Simulation summary

| Compound | Symmetry | Method | Remark | Result |
|---|---|---|---|---|
| Pb₂Ni₂Te₅ | P-3m1 | rVV10 | - | cell volume 246.0 Å³; number of formula units Z 1 |
| Sc2SnTe | R3m | DFT (PBEsol) | - | cell volume (hexagonal axes) 300.3 Å³; number of formula units Z 3 |
| lutetium tantalate | P2/c | DFT (PBE) | - | cell volume (12 atoms) 150.9 Å³ |
| KCaBi | P4/nmm | MS1 | - | cell volume 251.7 Å³; number of atoms in the cell 6 |
| B₄AsN₃ | P-43m | r2SCAN meta-GGA | - | cell volume (8 atoms) 61.80 Å³ |
| TiZrSi₂O₈ | I-4m2 | DFT (PBE) | - | cell volume 254.6 Å³; number of atoms in the cell 24 |
| NaMg₂CoH₈ | P-3m1 | r2SCAN meta-GGA | - | cell volume 119.0 Å³; number of formula units Z 1 |
| Co₅GaC₂ | Immm | HSE06 hybrid DFT | not the ground state; doubtful | cell volume 161.2 Å³; number of formula units Z 2 |
| LiAg₃Ga₂₀S₃₂ | I-42m | HSE06 hybrid DFT | - | cell volume 2466 Å³; number of formula units Z 2; volume per atom 22.02 Å³ |
| BiAsO₃ | P2₁/m | r2SCAN+rVV10 | - | cell volume 139.6 Å³; number of atoms in the cell 10 |
| La₂ScGaO₆ | P4/mmm | DFT (PBE) | - | cell volume 127.9 Å³; number of atoms in the cell 10 |
| rock-salt neptunium antimonide | - | MS-PBEl | - | cell volume 236.6 Å³; number of formula units Z 4 |
| BeCu₂SnTe₄ | I-4 | PBEsol+D3(BJ) | - | cell volume 405.9 Å³; number of atoms in the cell 16; volume per atom 25.37 Å³ |
| Li₃PbGaTe₄ | P-43m | PET-OMAD-S (machine-learned potential) | - | cell volume 276.3 Å³; number of formula units Z 1 |
| NaV₂HSe₂ | P4/mmm | r2SCAN+rVV10 | - | cell volume 105.2 Å³; number of atoms in the cell 6; volume per atom 17.53 Å³ |
| SrLiAuGeS₂Se₂ | P1 | DFT (PBEsol) | - | cell volume 183.8 Å³; number of formula units Z 1 |